DFT results

AFQMC on cohesion (with the RPA's size correction) predicts that zinc telluride (space group P6422) has an AFQMC atomization energy per atom of 2.336 eV atom⁻¹ and a relative correlation contribution to the cohesive energy of 53 %. In experiments on ZnTe (F-43m), the cohesive energy is 104.6 kcal/mol, or 2.268 eV per atom.